Calculated properties

## scheelite-type KTcO4 in I41/a
r2SCAN results
energy above hull: 0.0 meV/atom
cohesive energy: 4.93 eV/atom
density: 3.31 g/cm³